Calculated properties

CuMnNb6 (No. 139) / r2SCAN / unit cell volume (Z = 2): 269.1 Å³
RuIr2Ba (No. 160) / HSE06 / unit cell volume (hexagonal axes, 12 atoms): 286.4 Å³